Calculated properties

| formula | symmetry | functional | D_calc [g/cm^3] | E_compound − E_competing phases [meV atom⁻¹] |
|---|---|---|---|---|
| AgMnF6 | P-1 | r²SCAN+U | 4.53 | -63 |